{"compound": "Zn2V4CN", "space_group": "P-3m1", "method": "DFT-r2SCAN", "minimum vanadium–nitrogen bond distance d_min [Å]": 1.98, "minimum vanadium–carbon bond distance d_min [Å]": 2.00, "minimum vanadium–zinc bond distance d_min [Å]": 2.72}
{"compound": "Be13Pa", "space_group": "Fm-3c", "method": "DFT-r2SCAN", "shortest Be–Be distance [Å]": 2.14, "minimum protactinium–beryllium bond distance d_min [Å]": 3.00}
{"compound": "Ca2Pd4InAs3", "space_group": "P-4m2", "method": "DFT-r2SCAN", "minimum palladium–arsenic bond distance d_min [Å]": 2.43, "minimum palladium–indium bond distance d_min [Å]": 2.67, "minimum calcium–arsenic bond distance d_min [Å]": 3.19}
{"compound": "NpK3Si2O8", "space_group": "C2/m", "method": "DFT-r2SCAN", "minimum silicon–oxygen bond distance d_min [Å]": 1.58, "minimum neptunium–oxygen bond distance d_min [Å]": 2.08, "minimum potassium–oxygen bond distance d_min [Å]": 2.59}
{"compound": "PdIrGe2", "space_group": "Pmc2_1", "method": "DFT-r2SCAN", "minimum iridium–germanium bond distance d_min [Å]": 2.47, "minimum palladium–germanium bond distance d_min [Å]": 2.48}
{"compound": "Sn3Al2La3", "space_group": "Cmcm", "method": "DFT-r2SCAN", "minimum aluminum–tin bond distance d_min [Å]": 2.77, "minimum lanthanum–tin bond distance d_min [Å]": 3.31, "minimum lanthanum–aluminum bond distance d_min [Å]": 3.33}
{"compound": "Zr4Sc5", "space_group": "I4/mmm", "method": "DFT-r2SCAN", "shortest Sc–Sc distance [Å]": 3.18, "minimum scandium–zirconium bond distance d_min [Å]": 3.20}
{"compound": "C6H5BKN3", "space_group": "P-1", "method": "r2SCAN+rVV10", "minimum carbon–hydrogen bond distance d_min [Å]": 1.08, "minimum carbon–nitrogen bond distance d_min [Å]": 1.15, "minimum boron–carbon bond distance d_min [Å]": 1.58, "minimum potassium–nitrogen bond distance d_min [Å]": 2.73}